Simulation summary

When I-42d CuInS2(110) on P-4m2 AlInP2(100) [zincblende (110)] is calculated with r2SCAN+rVV10, the work of separation is 1.73 J/m², the shortest distance across is 2.27 Å and the interface dipole is -0.117 eV. We ran HSE06 + spin-orbit coupling on p-type conduction in NaCl-type stannous sulfide and found that its highest power factor over relaxation time (300 K) is 14 ×10¹⁰ W/(m K² s), its highest power factor over relaxation time (600 K) is 39 ×10¹⁰ W/(m K² s) and its highest power factor over relaxation time (900 K) is 80 ×10¹⁰ W/(m K² s). When ordered NaBa0.5Sr0.5BO3 (Cm, #8) (-2% (100) biaxial strain) is calculated with HSE06+BSE, the binding energy of the lowest direct exciton is 0.781 eV and the refractive index at 589 nm with excitons is 1.815. When intermetallic CrNi12Sn3 (P4/mmm, #123) is calculated with DFT (PBEsol), the formation energy is -0.17 eV/atom.